Simulation summary

* C₁₁H₁₅N₅S (P1̄): r2SCAN+rVV10 B/G 2.48, longitudinal wave velocity 4.02 km s⁻¹, shear-wave speed c_s 2.06 km s⁻¹, mean sound velocity v_m 2.30 km s⁻¹, Debye temperature θ_D 329 K, minimum phonon thermal conductivity 1.0 W/m·K